Simulation summary

compound & space group & theory & result \\
\hline
Ta8Pt & Fmmm & r2SCAN meta-GGA & density of states at the Fermi level with spin-orbit coupling 0.84 per eV per atom; SOC-corrected cohesive energy 7.43 eV atom⁻¹ \\
Mg1 Sn1 Tb1 & I4/mmm & r2SCAN meta-GGA & density of states at the Fermi level with spin-orbit coupling 0.34 per eV per atom \\
mitrofanovite Pt3Te4 & R-3m & r2SCAN+rVV10 & density of states at the Fermi level with spin-orbit coupling 0.30 per eV per atom \\
TaPd3Au & C2/m & r2SCAN meta-GGA & density of states at the Fermi level with spin-orbit coupling 0.38 per eV per atom \\
Ce1 Se4 Th2 Y1 & P2/m & r2SCAN+rVV10 & density of states at the Fermi level with spin-orbit coupling 0.71 per eV per atom \\
Hf1 Pd4 Zn3 & Pmma & r2SCAN meta-GGA & density of states at the Fermi level with spin-orbit coupling 0.28 per eV per atom \\
I1 S4 V1 & P-1 & r2SCAN+rVV10 & density of states at the Fermi level with spin-orbit coupling 0.32 per eV per atom \\
Ge1 Pt1 V2 & P4/mmm & r2SCAN meta-GGA & density of states at the Fermi level with spin-orbit coupling 0.47 per eV per atom \\
Ir2 La2 Zn3 & C2/m & r2SCAN meta-GGA & density of states at the Fermi level with spin-orbit coupling 0.48 per eV per atom; SOC-corrected cohesive energy 4.15 eV atom⁻¹ \\
La2 O2 Os1 P2 Ru1 & P-4m2 & r2SCAN meta-GGA & density of states at the Fermi level with spin-orbit coupling 0.21 per eV per atom; SOC-corrected cohesive energy 6.43 eV atom⁻¹ \\
Eu1 Fr2 I6 Li1 & Fm-3m & r2SCAN+rVV10 & density of states at the Fermi level with spin-orbit coupling 0.62 per eV per atom \\
Tl3Cr2ZrSe6 & C2/m & r2SCAN+rVV10 & density of states at the Fermi level with spin-orbit coupling 0.21 per eV per atom \\
K2 Pd3 Tl1 & R-3m & r2SCAN meta-GGA & density of states at the Fermi level with spin-orbit coupling 0.28 per eV per atom \\
Ag1 Au9 Cr2 & P4/mmm & r2SCAN meta-GGA & density of states at the Fermi level with spin-orbit coupling 0.31 per eV per atom \\
Cl8 Cs1 Ni1 Pb2 & P-1 & r2SCAN+U+rVV10 & density of states at the Fermi level with spin-orbit coupling 0.41 per eV per atom \\
Na15 Sn4 & I-43d & r2SCAN meta-GGA & density of states at the Fermi level with spin-orbit coupling 0.50 per eV per atom \\